DFT results

With the RPA on the volume (on PBEsol's orbitals), we obtain for Cs4S5Sn2 in Cm a V_RPA of 38.00 A^3/atom.
With the RPA on the volume (on PBEsol's orbitals), we obtain for CsTlSn2Te6 in P1 a V_RPA of 39.46 A^3/atom.
Calculations on Fr4S5Sb2 in C2 with the RPA on the volume (on PBEsol's orbitals) yield a V_RPA of 40.06 A^3/atom.